Simulation summary

## Cs2GaBr5 (space group No. 107)
r2SCAN+rVV10 results
barycentre of the filled part of the Br 4p band referenced to the valence band edge Ev: -1.36 eV

## La2AgBiS5 (space group No. 62)
r²SCAN results
barycentre of the filled part of the Bi 6s band referenced to the valence band edge Ev: -10.01 eV
per-atom electron population of the occupied Bi(6p) states: 2.2
per-atom electron population of the occupied S(3p) states: 4.7
barycentre of the filled part of the S 3p band referenced to the valence band edge Ev: -2.53 eV

## NbIBr3Cl (space group No. 2)
r2SCAN+rVV10 results
barycentre of the filled part of the Cl 3p band referenced to the valence band edge Ev: -2.30 eV

## Ba2GeTe5 (space group No. 8)
r2SCAN+rVV10 results
barycentre of the filled part of the Te 5s band referenced to the valence band edge Ev: -10.97 eV
per-atom electron population of the occupied Te(5p) states: 4.6
barycentre of the filled part of the Te 5p band referenced to the valence band edge Ev: -2.44 eV

## CeMnI6 (space group No. 162)
r2SCAN+U+rVV10 results
barycentre of the filled part of the I 5p band referenced to the valence band edge Ev: -1.55 eV